Computed values

DFT-r2SCAN gives Co2NiIr (#10) an energy above hull of 43 meV/atom, a cohesive energy of 5.28 eV/atom, a states at Fermi level of 1.05 per eV per atom, an unenhanced Sommerfeld coefficient of 9.92 mJ/(mol K²), a density of 12.95 g/cm³ and a formation energy with spin-orbit coupling of 0.018 eV/atom. DFT-r2SCAN predicts that Au4In2BiSb (#139) has an energy above hull of 59 meV/atom, a cohesive energy of 3.02 eV/atom, a states at Fermi level of 0.41 per eV per atom, an unenhanced Sommerfeld coefficient of 7.68 mJ/(mol K²), a density of 11.79 g/cm³ and a formation energy with spin-orbit coupling of -0.082 eV/atom. PBEsol+DMFT gives CoPt2Ni4 (#2) an electronic heat capacity coefficient γ of 105.98 mJ/(mol K²). PBEsol+DMFT predicts that a RuSn(110) slab (#221) (film thickness 4.5 Å) has an electronic heat capacity coefficient γ of 8.994 mJ/(mol K²). r2SCAN, harmonic gives HfZr7 (Immm) a ratio of the lowest phonon gap's upper edge to its lower (1 if there is no gap) by r2SCAN of 1, a zero-point energy by r2SCAN of 23.3 meV per atom and a vibrational entropy at 298 K by r2SCAN of 316.0 J/(mol K). PBEsol+DMFT predicts that MnGa3 (#136) has an electronic heat capacity coefficient γ of 16.032 mJ/(mol K²). DFT-r2SCAN gives YbRu4B4 (#142) an energy above hull of 11 meV/atom, a cohesive energy of 6.24 eV/atom, a states at Fermi level of 0.86 per eV per atom, an unenhanced Sommerfeld coefficient of 18.27 mJ/(mol K²), a density of 9.98 g/cm³ and a formation energy with spin-orbit coupling of -0.469 eV/atom. PBEsol+DMFT gives ScNi2In (Fm-3m) an electronic heat capacity coefficient γ of 7.172 mJ/(mol K²). DFT-r2SCAN gives Y3Cu2Al (#123) an energy above hull of 31 meV/atom, a cohesive energy of 4.25 eV/atom, a states at Fermi level of 0.61 per eV per atom, an unenhanced Sommerfeld coefficient of 8.64 mJ/(mol K²) and a density of 5.37 g/cm³. DFT-r2SCAN gives MgIr3Al2 (P4/mmm) an energy above hull of 5 meV/atom, a cohesive energy of 5.93 eV/atom, a states at Fermi level of 0.17 per eV per atom, an unenhanced Sommerfeld coefficient of 2.34 mJ/(mol K²), a density of 13.14 g/cm³ and a formation energy with spin-orbit coupling of -0.864 eV/atom. r2SCAN+rVV10 gives amorphous Hf54Al23Sr23 oxide (remark: a learned potential made the glass) a vibrational entropy at 300 K of 2.47 k_B per atom and a zero-point energy of 68.6 meV/atom. r2SCAN+U gives Ca2MnWO6 (#14) a vibrational entropy (50 K) of 11 J/(mol K), a vibrational entropy (100 K) of 49 J/(mol K), a vibrational entropy (200 K) of 134 J/(mol K), a vibrational entropy (298 K) of 205 J/(mol K), a vibrational entropy (600 K) of 358 J/(mol K) and a vibrational entropy (1000 K) of 480 J/(mol K). DFT-r2SCAN gives La3Pd3Cu (#12) an energy above hull of 33 meV/atom, a cohesive energy of 4.70 eV/atom, a states at Fermi level of 0.75 per eV per atom, an unenhanced Sommerfeld coefficient of 12.39 mJ/(mol K²) and a density of 7.91 g/cm³. r2SCAN+rVV10 predicts that Ba6S5F (#12) has an energy above hull of 53 meV/atom, a cohesive energy of 4.98 eV/atom, a states at Fermi level of 0.23 per eV per atom, an unenhanced Sommerfeld coefficient of 6.4 mJ/(mol K²) and a density of 4.51 g/cm³. DFT-r2SCAN predicts that NbIn (P21/m) has an energy above hull of 77 meV/atom, a cohesive energy of 4.45 eV/atom, a states at Fermi level of 0.34 per eV per atom, an unenhanced Sommerfeld coefficient of 1.60 mJ/(mol K²) and a density of 8.79 g/cm³. PBEsol+DMFT predicts that Hf3Co6AlIn2 (#71) has an electronic heat capacity coefficient γ of 82.19 mJ/(mol K²). PBEsol+DMFT predicts that NbSn2S6 (#148) has an electronic heat capacity coefficient γ of 6.813 mJ/(mol K²). DFT-r2SCAN gives LaRh6Bi4 (#187) an energy above hull of 83 meV/atom, a cohesive energy of 4.42 eV/atom, a states at Fermi level of 0.57 per eV per atom, an unenhanced Sommerfeld coefficient of 14.7 mJ/(mol K²), a density of 12.05 g/cm³ and a formation energy with spin-orbit coupling of -0.211 eV/atom. PBEsol+DMFT gives Ta7Ni (#139) an electronic heat capacity coefficient γ of 12.792 mJ/(mol K²). DFT-r2SCAN predicts that Ti2Ni2Ir2GaAl (#115) has an energy above hull of 39 meV/atom, a cohesive energy of 5.70 eV/atom, a states at Fermi level of 0.34 per eV per atom, an unenhanced Sommerfeld coefficient of 6.32 mJ/(mol K²), a density of 10.71 g/cm³ and a formation energy with spin-orbit coupling of -0.772 eV/atom. PBEsol+DMFT predicts that Cr3N (#187) (fixed Co3N cell) has an electronic heat capacity coefficient γ of 17.216 mJ/(mol K²). PBEsol+DMFT gives Ir2CoNiAl4 (#99) an electronic heat capacity coefficient γ of 17.728 mJ/(mol K²). DFT-r2SCAN gives Li2PtP2 (P4/mbm) an energy above hull of 58 meV/atom, a cohesive energy of 3.92 eV/atom, a states at Fermi level of 0.25 per eV per atom, an unenhanced Sommerfeld coefficient of 2.90 mJ/(mol K²), a density of 6.02 g/cm³ and a formation energy with spin-orbit coupling of -0.794 eV/atom. PBEsol+DMFT gives Hf2Mo (#12) an electronic heat capacity coefficient γ of 10.395 mJ/(mol K²).